First-principles data

formula; symmetry; theory; result
BaCdSi₂O₆; C2/c, no. 15; r2SCAN meta-GGA; "cell volume 536.4 Å³; number of formula units Z 4; volume per atom 13.41 Å³"
Li₄SnS₄ (lithium orthothiostannate); I-42m, no. 121; DFT (PBEsol); "cell volume V 378.1 Å³; number of atoms in the cell 18"
CsNaZn₂As₂; P4mm, no. 99; PET-OMat-S (machine-learned potential); "unit-cell volume 163.3 Å³; number of formula units Z 1"
MgAl₂SiN₄; I-42m, no. 121; r2SCAN meta-GGA; "unit-cell volume (Z = 2) 167.8 Å³; volume per atom 10.49 Å³"
In6AsN5; P31m; HSE06 hybrid DFT; "unit cell volume 205.3 Å³; number of formula units Z 1"
LaCd₂; P6/mmm, no. 191; r2SCAN meta-GGA; "cell volume V (Z = 1) 80.25 Å³; volume per atom 26.75 Å³"
Ca₁₅PoS₁₄; P6₃/mmc, no. 194; r2SCAN meta-GGA; "volume of the conventional unit cell 1425 Å³; number of formula units Z 2"
B2 caesium bromide; -; r2SCAN+rVV10, at 300 K with vibrations; "volume of the conventional unit cell 80.18 Å³; number of formula units Z 1; volume per atom 40.09 Å³"
T-yttrium orthoniobate; -; HSE06 hybrid DFT; "unit-cell volume 294.9 Å³; number of formula units Z 4; volume per atom 12.29 Å³"
NaCoF₄; Cmmm, no. 65; DFT (PBEsol); cell volume V (Z = 2) 153.6 Å³
W₆AlSi; Pm-3, no. 200; r2SCAN meta-GGA; unit cell volume (Z = 1) 120.7 Å³
In₂AlSb₃; I-4m2, no. 119; PBEsol+D3(BJ); "cell volume V 385.1 Å³; number of atoms in the cell 12"